First-principles data

[r2SCAN] TiP [I41md]: conventional cell volume (8 atoms) = 125.1 Å³
[r2SCAN+rVV10] BiBrCl2 [Pnma]: cell volume V (16 atoms) = 445.9 Å³, volume per atom = 27.87 Å³
[r2SCAN] BaAu3Si2 [C2/m]: unit cell volume (Z = 2) = 270.0 Å³
[PET-OMat-S (machine-learned potential)] YLi2B2C [I4/mmm]: conventional cell volume (Z = 2) = 154.2 Å³
[PBEsol] BaBi2O6 [Fddd]: volume of the unit cell (Z = 8) = 1241 Å³
[r2SCAN] Ir3RhCu [Cm]: cell volume V = 136.4 Å³, number of atoms in the cell = 10, volume per atom = 13.64 Å³
[r2SCAN] Sn6SiO8 [P63mc]: unit-cell volume (30 atoms) = 549.9 Å³
[PBEsol] KNaTa2Se6 [P4/mmm]: volume of the unit cell = 255.3 Å³, number of formula units Z = 1, volume per atom = 25.53 Å³